ScW5 [P2/m]
functional: PET-MAD-S 1.6 (machine-learned potential)
unit-cell volume (6 atoms): 98.76 Å³